DFT results

Formula, Symmetry, Theory, Remark, Result
BaCdAl2Si, Imm2, r2SCAN, -, cell volume (10 atoms) 235.9 Å³
PtSiTi, #62, r²SCAN+rVV10, -, conventional cell volume (12 atoms) 176.3 Å³; volume per atom 14.69 Å³
L12 Co3Ta, #221, PET-OMat-S (machine-learned potential), -, cell volume 48.05 Å³; number of formula units Z 1
Al2Hf2NbTi, #115, r2SCAN, -, cell volume V 113.0 Å³; number of formula units Z 1
ZrCuSi, P63/mmc, SevenNet-0 (machine-learned potential), -, volume of the unit cell 96.59 Å³; number of atoms in the cell 6
CdCuO2, Pmc21, PET-OMat-S (machine-learned potential), doubtful: it relaxed to a cell whose proportions differ from the given one's by over 8%, conventional cell volume 110.4 Å³; number of formula units Z 2
FeMn, #123, PBEsol, doubtful, unit cell volume (2 atoms) 20.10 Å³
CsMnO4Rb2, #82, PBEsol, -, volume of the unit cell 364.4 Å³; number of formula units Z 2; volume per atom 22.77 Å³